DFT results

Q: What does MACE-MPA-0 (machine-learned potential) give for Rb2LiTiCl6 (P-3m1)?
A: The lowest q = 0 optical phonon frequency ν_opt (minus sign if imaginary) is 32.63 cm^-1.

Task: estimate the DFT-HSE06 result for the (110) face of CdZnSi2As4 (I-4) (terminated by CdSiAs2 over As, from the bulk band edges).
Answer: CBM depth below vacuum 3.66 eV

Q: What does r2SCAN with HSE06 band edges give for Li on Cd's site in chalcopyrite CdGeP2 (I-42d) (in the growth that favours it most)?
A: The ΔE_f(q = 0) with the Fermi energy at the VBM is 1.05 eV and the ΔE_f(q = -1) with the Fermi energy at the VBM is 1.08 eV.

Task: estimate the HSE06+SOC result for an AlP0.4375As0.5625/Ga0.5625In0.4375P heterostructure grown on GaAs(001).
Answer: conduction band lineup (Ga0.5625In0.4375P measured from AlP0.4375As0.5625) 0.279 eV, valence band lineup (AlP0.4375As0.5625 measured from Ga0.5625In0.4375P) -0.238 eV, calculated bandgap of AlP0.4375As0.5625 1.914 eV and calculated bandgap of Ga0.5625In0.4375P 1.955 eV

Q: What does r2SCAN+rVV10 give for C14H11N3O5 (P-1)?
A: The E_f is -0.12 eV per atom.

Task: estimate the DFT-r2SCAN result for MgRuCoSi (F-43m).
Answer: room-temperature resistivity 4.4 μΩ cm

Q: What does DFT-PBEsol give for Li2YBiTe4 (P2/m)?
A: The E_f is -0.91 eV per atom.

Task: estimate the r2SCAN+rVV10 result for AcCuSb2 (P4/nmm).
Answer: Fermi-level DOS projected onto Ac 6d orbitals (per eV per Ac atom) 0.21, Fermi-level DOS projected onto Ac 5f orbitals (per eV per Ac atom) 0.085, Fermi-level DOS projected onto Cu 3d orbitals (per eV per Cu atom) 0.11, Fermi-level DOS projected onto Sb 5s orbitals (per eV per Sb atom) 0.023 and Fermi-level DOS projected onto Sb 5p orbitals (per eV per Sb atom) 0.32

Task: estimate the DFT-r2SCAN result for Ca2AgGa3 (Cm).
Answer: elastic tensor component C11 94.6 GPa, elastic tensor component C12 42.4 GPa, elastic tensor component C13 28.4 GPa, elastic tensor component C22 111 GPa, elastic tensor component C23 37.8 GPa and elastic tensor component C33 98.9 GPa

Q: What does DFT-r2SCAN give for magnesium aluminate (P3m1)?
A: The conduction-band effective mass parallel to the ab plane is 0.41 mₑ and the c-axis electron effective mass is 0.46 mₑ.

Q: What does PET-MAD-S 1.6 (machine-learned potential) give for KMgSbCl6 (P312)?
A: The lowest q = 0 optical phonon frequency ν_opt (minus sign if imaginary) is 22.99 cm^-1.

Task: estimate the DFT-PBEsol result for the (101) face of TiNb2Ga4 (I4/mmm) (4.2 Å thick film).
Answer: average DOS within approximately ±0.2 eV of the Fermi level 0.801 states/eV per atom

Q: What does DFT-r2SCAN give for CaLaGa4 (Immm)?
A: The resistivity × MFP, worst axis is 57.9 ×10⁻¹⁶ Ω m².

Task: estimate the r2SCAN+rVV10 result for NiMnTe4 (P2/m).
Answer: unscreened plasma frequency 4.11 eV, v_F,rms 6.22 ×10⁵ m/s, product of electrical resistivity ρ and carrier mean free path λ 19.2 ×10⁻¹⁶ Ω m², lowest plasma frequency ω_p 3.91 eV, max. plasma freq. 4.34 eV and ρλ along the most favorable axis 17.2 ×10⁻¹⁶ Ω m²

Q: What does r2SCAN+rVV10 with HSE06 band edges give for interstitial H (H_i) in K2ThSeS2 (C2/m) (defect formation energy minimized over growth conditions)?
A: The ΔE_f(q = +1) with the Fermi energy at the VBM is -0.23 eV, the ΔE_f(q = 0) with the Fermi energy at the VBM is 2.48 eV and the ΔE_f(q = -1) with the Fermi energy at the VBM is 3.95 eV.

Task: estimate the DFT-r2SCAN result for SrP2TeO8 (P21/c).
Answer: atomic volume 13.2 A^3/atom

Task: estimate the DFT-r2SCAN result for La2Ni5Ga3 (Ibam).
Answer: D(E_F) 0.67 per eV per atom

Task: estimate the r2SCAN+U result for Ca2NiWO6 (P21/c).
Answer: bulk modulus K 160 GPa

Task: estimate the r2SCAN+rVV10 with HSE06 band edges result for I on Te's site in Cs2Te3 (Cmc21) (site 8b at 0.25 0.33 0.85) (remark: further charges may be stable).
Answer: ε(+/0) − E_v 0.68 eV and donor ionization energy (+/0) 0.48 eV

Q: What does DFT-r2SCAN give for CsRbLi2GeO4 (P-1)?
A: The D_calc is 4.342 g/cm^3, the average nearest-neighbor distance is 2.062 Å, the lattice constant a is 5.655 Å, the cell length b is 5.812 Å, the c is 8.967 Å and the ⟨d⟩ from the Ge site to its 4 NNs is 1.778 Å.

Q: What does DFT-HSE06 give for platinum(II) sulfide (P42/m) (uniaxial strain ∥ [110]: -3%)?
A: The calculated bandgap energy is 1.14 eV.
Measurements on unstrained PtS (P42/mmc) find an optical gap of 0.8 eV (300 K, direct).

Task: estimate the r2SCAN with HSE06 band edges result for H vacancy in LiCa2C3H (P4/mbm).
Answer: zero-phonon line for hole capture in charge state -1 1.35 eV, relaxation energy for hole capture in charge state -1 0.42 eV, mean phonon energy ħω for hole capture at q = -1 63 meV, lower bound on the HR factor for hole capture at charge -1 6.7, classical hole capture barrier from the configuration coordinate diagram (initial charge -1) 0.51 eV and peak emission energy E_em for hole capture at charge -1 (if radiative) 0.93 eV

Task: estimate the DD-RSH-CAM result for Zr substituting for Tb (Zr_Tb) in Sr2TbAlSe5 (Cmc21) (remark: further charges may be stable; 4f levels left out).
Answer: ε(+/0) − E_v 2.23 eV and donor ionization energy (+/0) 0.67 eV

Task: estimate the DFT-PBEsol result for Sr2SiO4 (I4/mmm).
Answer: atomic volume 11.8 A^3/atom